{"compound": "rock-salt calcium polonide", "system": "temperature: 300, bands: hse06, carriers: electrons, doping: 19", "method": "AMSET without the carriers' screening of phonons (r2SCAN's bands fitted to HSE06's, with spin-orbit coupling)", "Seebeck coefficient with 10¹⁹ electrons per cm³ at 300 K by AMSET [μV/K]": -268, "peak power factor with electrons at 300 K by AMSET [μW/(cm K²)]": 8.4, "peak power factor with electrons at 300 K by AMSET along the best axis [μW/(cm K²)]": 8.4, "ratio of the best axis's peak power factor with electrons at 300 K by AMSET to the worst axis's at that doping": 1.0, "peak figure of merit with electrons at 300 K for an assumed lattice": 0.21}